## Pd2Zn (Pnma)
RPBE results
adsorption energy of C by RPBE: 2.72 eV
adsorption energy of CH3 by RPBE: 1.15 eV
adsorption energy of C less that of CH3 by RPBE: 1.57 eV

## (110)-oriented ordered Sc0.5Al0.5N surface (Pmc2_1)
DFT (r2SCAN) results
surface energy: 1.7 J/m²

## Zn5S3Te2 (I-4m2)
DFT (r2SCAN) results
lattice constant a: 4.042 Å
lattice constant c: 28.04 Å
density: 4.917 g/cm³
mean distance to the nearest neighbour: 2.441 Å

## a-InGaZnO4, Pt_{In} center, site-averaged
hybrid DFT (HSE06) results
remark: this method failed its lab check; a learned potential made the glass; often metastable
transition level above valence band (-1/-2): 3.64 eV
transition level below conduction band (-1/-2): -0.90 eV
transition level above valence band (-1/-3): 3.44 eV
transition level below conduction band (-1/-3): -0.71 eV